First-principles data

DFT (PBEsol) gives Co6Ni2AgAl6 (space group Fmmm) a unit cell volume of 716.0 Å³, a number of formula units Z of 4 and a volume per atom of 11.93 Å³.

r2SCAN meta-GGA gives MgRu2O5 (space group Pmn21) a volume of the conventional unit cell (Z = 10) of 820.8 Å³ and a volume per atom of 10.26 Å³.

DFT (PBEsol) predicts that monoclinic NbRh (space group P2/m) has a volume of the unit cell (Z = 3) of 92.18 Å³.

DFT (PBEsol) gives rhombohedral SnBi₂ZrO₆ (space group R3) a volume of the conventional unit cell (hexagonal axes, Z = 3) of 449.8 Å³.

r²SCAN+rVV10 gives tetragonal BaScSi (space group P4/nmm) a unit cell volume of 173.3 Å³, a number of formula units Z of 2 and a volume per atom of 28.89 Å³.

r2SCAN meta-GGA predicts that trigonal ZrTi₂Nb (space group P-3m1) has a cell volume V (Z = 18) of 1381 Å³.

r²SCAN+SOC gives orthorhombic HfSi (space group Cmcm) a cell volume (8 atoms) of 134.7 Å³.

HSE06 hybrid DFT predicts that monoclinic VReO₆ (space group C2) has a unit cell volume (16 atoms) of 212.5 Å³.

rigid-ion Morse (force field) predicts that rhombohedral MgSnO₃ (space group R32) has a volume of the unit cell (hexagonal axes) of 340.7 Å³ and a number of atoms in the cell of 30.

DFT (PBEsol) gives monoclinic Sb₂Ti₄O₁₁ (space group C2/m) a unit-cell volume of 407.1 Å³, a number of atoms in the cell of 34 and a volume per atom of 11.97 Å³.

r2SCAN meta-GGA predicts that tetragonal Be₂PCl (space group I-42d) has a unit cell volume (16 atoms) of 257.6 Å³.

MS-PBEl gives CrCu3 (space group Fm-3m) (remark: not the ground state) a cell volume V (16 atoms) of 198.8 Å³.

r2SCAN meta-GGA gives monoclinic Ce(SeO₃)₂ (space group P2₁/c) a unit cell volume (Z = 4) of 534.2 Å³.

HSE03 predicts that Nb2Ti2CN2 (space group Imm2) has a unit cell volume of 160.3 Å³, a number of formula units Z of 2 and a volume per atom of 11.45 Å³.

r2SCAN meta-GGA predicts that cubic Nb₃In (space group Pm-3n) has a unit cell volume (8 atoms) of 149.5 Å³.

HSE06 hybrid DFT gives wurtzite AlN (space group P63mc) a unit cell volume (Z = 2) of 41.48 Å³.

r²SCAN+rVV10 gives orthorhombic Cu₂CdSnTe₂Se₂ (space group Fmm2) a unit cell volume of 860.5 Å³, a number of atoms in the cell of 32 and a volume per atom of 26.89 Å³.

r2SCAN meta-GGA gives orthorhombic La₁₁Ru₄Cd₉ (space group Cmmm) a unit cell volume (48 atoms) of 1305 Å³ and a volume per atom of 27.18 Å³.

r2SCAN meta-GGA predicts that trigonal Li₂Pt₃Ga (space group P-3m1) has a volume of the unit cell (6 atoms) of 78.78 Å³ and a volume per atom of 13.13 Å³.

rev-vdW-DF2 predicts that hexagonal B₂NAs (space group P-6m2) has a unit cell volume of 53.88 Å³ and a number of atoms in the cell of 4.

r2SCAN meta-GGA predicts that tetragonal NaPt₂Zn₄ (space group P4₂/mnm) has a unit cell volume (Z = 2) of 233.5 Å³.

r²SCAN+rVV10 predicts that Sc2SnGeSb2Te8 (space group Pm) has a unit cell volume of 430.2 Å³ and a number of atoms in the cell of 14.

r²SCAN+U gives MgCd2(PO4)2 (space group P-1) a conventional cell volume (13 atoms) of 167.3 Å³ and a volume per atom of 12.87 Å³.

PBE+U predicts that orthorhombic AgV₅O₈ (space group Pmna) has a cell volume of 332.1 Å³ and a number of atoms in the cell of 28.

optPBE-vdW gives orthorhombic Lu₂ZnNi₂ (space group Immm) a volume of the unit cell of 177.2 Å³ and a number of atoms in the cell of 10.

PBE+D3(BJ) predicts that wurtzite GaAs (space group P6₃mc) has a cell volume of 92.66 Å³ and a number of formula units Z of 2.

DFT (PBEsol) predicts that LiNbO3-type ZnSnO₃ (space group R3c) has a volume of the unit cell (hexagonal axes) of 339.5 Å³, a number of formula units Z of 6 and a volume per atom of 11.32 Å³.

PET-OMat-S (machine-learned potential) predicts that rhombohedral GePb₉ (space group R3m) has a conventional cell volume (hexagonal axes) of 1240 Å³ and a number of atoms in the cell of 30.

HSE06 hybrid DFT gives Mg2MnWN4 (space group Pmn21) a cell volume of 207.0 Å³, a number of formula units Z of 2 and a volume per atom of 12.94 Å³.

r²SCAN+rVV10 predicts that trigonal RbLiNpCl₆ (space group P-31c) has a conventional cell volume of 556.0 Å³, a number of atoms in the cell of 18 and a volume per atom of 30.89 Å³.

DFT (PBEsol) gives hexagonal Cr₃Fe₃GeAs₂ (space group P-62m) a cell volume of 110.5 Å³ and a number of atoms in the cell of 9.

r2SCAN meta-GGA gives tetragonal HgIn₂Se₄ (space group P-42m) a cell volume V of 205.7 Å³ and a number of formula units Z of 1.